First-principles data

With r2SCAN+SOC, we obtain for Zr4Fe [#87] an orbital moments (spins along c, Zr) of -0.005 μB. With HSE06+SOC, we obtain for mobile electrons in CuGa2AsS2 [#119] a highest power factor over relaxation time (300 K) of 1.5 ×10¹⁰ W/(m K² s), a highest power factor over relaxation time (600 K) of 4.2 ×10¹⁰ W/(m K² s) and a highest power factor over relaxation time (900 K) of 13 ×10¹⁰ W/(m K² s).